DFT results

Co1 Rh1 Sb2 (No. 58) was studied in r2SCAN meta-GGA, where its mean spins with what they induce (Co) equals 0.70 μB.
Ag2 Ca1 Te2 (No. 164) was studied in r2SCAN meta-GGA, where its volume equals 27.6 Å³/atom.